Calculated properties

Formula & Space group & Case & Theory & Bulk modulus K [GPa] & observed \\
\hline
Heusler TiNi2Sn & - & - & DFT (PBEsol) & 174 & - \\
KO3Cl phase II & R3m & - & DFT (PBEsol) & 17 & - \\
MgZr2N3Cl & P4/mmm & - & AM05 & 164 & - \\
YAgSb2 & P4/nmm & - & PET-OMAD-S (machine-learned potential) & 71 & - \\
NaB4CN3 & Cmcm & - & DFT (r2SCAN) & 101 & - \\
ThCoSi & I41md & - & DFT (r2SCAN) & 122 & - \\
Zr2TlC MAX phase & - & - & DFT (r2SCAN) & 126 & - \\
TiMoN2 & P63/mmc & - & PET-OMat-S (machine-learned potential) & 304 & - \\
BeTe & F-43m & - & DFT (PBE) & 57 & bulk modulus = 66.8 GPa \\
wurtzite GaN & - & - & PET-MAD-S 1.6 (machine-learned potential) & 189 & bulk modulus = 210 GPa (wurtzite, 300 K, adiabatic, from the measured elastic constants) \\
wurtzite AlSb & - & constrained to the GaSb lattice & MACE-MPA-0 (machine-learned potential) & 54 & unstrained AlSb (F-43m): bulk modulus = 56 GPa \\
TiS & P-6m2 & - & DFT (r2SCAN) & 149 & - \\
B2 ZrRu & Pm-3m & - & DFT (PBEsol) & 199 & - \\
Th3Be2Si2C & R-3m & - & DFT (r2SCAN) & 123 & - \\
alpha-Ta2C & P-3m1 & at 9 GPa & DFT (PBEsol) & 311 & - \\
Sc2Al3C3N & P63/mmc & - & DFT (r2SCAN) & 184 & - \\